{"formula": "CaCu₆Al₅", "sg": "Fddd", "xc": "DFT-r2SCAN", "ħω_p [eV]": 3.89, "root mean square (RMS) electron velocity on the Fermi surface [×10⁵ m/s]": 6.23, "ρ_0λ product [×10⁻¹⁶ Ω m²]": 21.8, "lowest free-carrier plasma energy [eV]": 3.22, "max. plasma freq. [eV]": 4.47, "ρ × λ (best axis) [×10⁻¹⁶ Ω m²]": 17.1}
{"formula": "Cr₃Mn₂Ga₂", "sg": "R3̄m", "xc": "DFT-r2SCAN", "ħω_p [eV]": 2.67, "root mean square (RMS) electron velocity on the Fermi surface [×10⁵ m/s]": 3.20, "ρ_0λ product [×10⁻¹⁶ Ω m²]": 23.8, "lowest free-carrier plasma energy [eV]": 2.17, "max. plasma freq. [eV]": 2.88, "ρ × λ (best axis) [×10⁻¹⁶ Ω m²]": 20.1}